DFT results

| crystal | space group | method | result |
|---|---|---|---|
| cubic double perovskite Cs2AgInI6 | - | PET-MAD-S 1.6+D3(BJ) (machine-learned potential) | volume of the unit cell (Z = 4) 1628 Å³ |
| Lu3TaN4 | Cmmm | GGA-PBEsol | volume of the unit cell 193.0 Å³; number of formula units Z 2; volume per atom 12.06 Å³ |
| Nb4CuGa | I422, No. 97 | SevenNet-0 (machine-learned potential) | volume of the unit cell 199.9 Å³; number of atoms in the cell 12; volume per atom 16.66 Å³ |
| CsZr2Se4 | P21/m, No. 11 | r2SCAN+rVV10 | volume of the unit cell 437.5 Å³; number of atoms in the cell 14 |